Computed values

Cl₂CrCs₂I₂ in #64 | r²SCAN+U+rVV10 | magnetic moment per formula unit: 4.00 μB
DyNi₂P₂ in #139 | DFT (r2SCAN) (remark: 4f moments left out) | magnetic moment per formula unit: 0.00 μB
CCoGd in #131 | DFT (r2SCAN) | magnetic moment per formula unit: 0.00 μB
S₇SeV₂Zr₂ in #8 | EV93 (remark: another spin order may be lower) | magnetic moment per formula unit: 2.00 μB
CrF₃K in #62 | r²SCAN+rVV10 | magnetic moment per formula unit: 0.00 μB
CsNiAlF6 in Imma | PBE+U | magnetic moment per formula unit: 0.00 μB
Pt₂Y in #194 | DFT (r2SCAN) | magnetic moment per formula unit: 0.00 μB
Ca5MgW2O12 in R3 | DFT (r2SCAN) | magnetic moment per formula unit: 0.00 μB
Ba₂O₅Y₂ in #62 | DFT (r2SCAN) | magnetic moment per formula unit: 0.00 μB
Mn₃RuSn₈ in #89 | DFT (PBEsol) (remark: another spin order may be lower) | magnetic moment per formula unit: 6.84 μB
L12 AlTi₃ in #221 | DFT (r2SCAN) | magnetic moment per formula unit: 0.00 μB
Co₂Ga₈Mn in #65 | DFT (r2SCAN) | magnetic moment per formula unit: 0.00 μB